DFT results

Cd4TeSeS2 in I-42m, F on Te's site, in the growth that favours it most by r2SCAN+rVV10 with HSE06 band edges => formation energy E_f of the defect with charge +1 for a Fermi level at the top of the valence band -0.13 eV, formation energy E_f of the defect with charge -1 for a Fermi level at the top of the valence band 2.76 eV
NiLiRb2F6 in I4/mmm by r2SCAN+U => distance to the convex hull 21 meV atom⁻¹, D_calc 4.30 g/cm3
L10 VIr in P4/mmm by HSE06 => θ_D from elastic constants 417.6 K
AgCuCdSiTe4 in I-4, F on Te's site by DD-RSH-CAM => (+/0) donor level above the valence band 1.37 eV, donor ionization energy (+/0) 0.01 eV
As16Te3 in R-3m by r2SCAN+rVV10 => shear modulus μ 25 GPa, modulus of elasticity in tension 62 GPa
Tl3ScAs4O16 in C2/m by G0W0@r2SCAN => computed QP gap at the G0W0 level 3.20 eV
NiFeScGe2 in I-4m2 by r2SCAN => ΔH_f -0.45 eV per atom
PtSn2Se6 in P-31m, biaxial ε_∥ = -0.75%, (0001) plane by LDA => min. optical phonon freq. at Γ (imag. as negative) 48.44 1/cm
HfIn2F6 in P-3m1 by r2SCAN and r2SCAN+rVV10 => ε(0) 29.4
Sc4Sb2PSe in P4/mmm by r2SCAN+rVV10 (remark: doubtful: it includes the strain energy of another functional's geometry) => ΔH_f -1.40 eV per atom
RhRu5Ti6 in Immm by r2SCAN => shear modulus μ 111 GPa, modulus of elasticity in tension 286 GPa, Poisson ratio 0.29, D_calc 8.59 g/cm3, bulk modulus 227 GPa, universal anisotropy factor A_U 0.30
Ti2Ni2GaSb in I-42d by r2SCAN => average volume of titanium atoms by Bader partitioning 10.8 Å³, average volume of nickel atoms by Bader partitioning 16.4 Å³, average volume of gallium atoms by Bader partitioning 17.8 Å³, average volume of antimony atoms by Bader partitioning 24.1 Å³
In7Ir2Zr in I4/mmm by r2SCAN => bulk elastic modulus 103 GPa
Ca3CoC3N3 in P6_3/m by r2SCAN => average on-site force constant of Ca 95 N/m, average on-site force constant of Co 475 N/m, average on-site force constant of C 569 N/m, average on-site force constant of N 434 N/m
AlNb3As6O24 in R3 by r2SCAN => average volume of aluminum atoms by Bader partitioning 3.2 Å³, average volume of niobium atoms by Bader partitioning 8.8 Å³, average volume of arsenic atoms by Bader partitioning 7.7 Å³, average volume of oxygen atoms by Bader partitioning 16.5 Å³
Cd2SeO6H2 in C2/c by r2SCAN => d_NN(H–O) 0.97 Å, d_NN(Se–O) 1.64 Å, d_NN(Cd–O) 2.22 Å
Na5H7Se4O18 in P-1 by r2SCAN => distance to the convex hull 0.0 meV atom⁻¹, atomisation energy per atom 3.64 eV per atom, D_calc 3.02 g/cm3
La2CoIr in Amm2 by r2SCAN => mean-field ordering temperature 436 K
NiEuB3O7 in Cmme, 151Eu Mössbauer spectroscopy by r2SCAN => chemical isomer shift of europium with respect to EuF3 -4.3 mm/s
CdHg2STe2 in Cmc21 by HSE06 => a 13.43 Å, b-axis lattice constant 7.742 Å, c 7.339 Å, D_calc 6.970 g/cm3, average nearest-neighbour interatomic distance 2.659 Å, shortest interatomic distance d_min 2.563 Å
La2Co3IrP4 in P-4m2 by r2SCAN => shear modulus μ 84.5 GPa, modulus of elasticity in tension 214 GPa, Poisson ratio 0.27, D_calc 8.25 g/cm3, bulk modulus 152 GPa, universal anisotropy factor A_U 0.34
melt-quenched amorphous Ge-Se-Te (35 at.% Se and 21 at.% Te, balance Ge) by r2SCAN+rVV10 (remark: a learned potential made the glass) => material density 4.98 g/cm3
GdScB2O6 in R-3 by r2SCAN => average net Bader charge per Gd atom 2.28 e, average net Bader charge per Sc atom 2.19 e, average net Bader charge per B atom 2.42 e, average net Bader charge per O atom -1.55 e
InKO2 in P6_3/mmc by PBEsol => modulus of rigidity (Hill average) 49.56 GPa, Young's modulus (Voigt–Reuss–Hill average) 126.7 GPa, elastic stiffness coefficient c11 186.1 GPa, elastic stiffness coefficient c12 73.80 GPa, elastic stiffness coefficient c13 44.94 GPa
Nd4Na5Ge4O16F in I-4 by r2SCAN => ΔH_f -2.63 eV per atom
Pb3Sn2GeTe6 in C2/m by r2SCAN+rVV10 => main component V_zz of the EFG tensor at Sn 0.61 ×10²¹ V/m², EFG asymmetry (Sn) 0.24, main component V_zz of the EFG tensor at Ge -0.76 ×10²¹ V/m², EFG asymmetry (Ge) 0.06, absolute value of the nuclear quadrupole coupling constant of germanium 3.60 MHz, highest nuclear quadrupole resonance frequency of germanium 0.600 MHz
CuNiSrGe in R3m by r2SCAN => spectral width of the indefinite-permittivity range 0.67 eV, average interband ε₂ between 800 and 2500 nm 16
LaFeGeSi in P21/m by r2SCAN => elastic constant C46 2.6 GPa
ZrPu4O10 in R-3m by HSE06 => computed band gap 2.38 eV
Th4N4BrF3 in I4mm by ωB97X => computed band gap 8.38 eV
YCrOTe2 in C2/m by r2SCAN => magnetisation μ_0M 0.34 T, spin polarisation at the Fermi level 68 %
CrNiN2 in I-42d by r2SCAN => optical reflectivity R at 450 nm 50 %, optical reflectivity R at 550 nm 48 %, optical reflectivity R at 633 nm 45 %, optical reflectivity R at 650 nm 46 %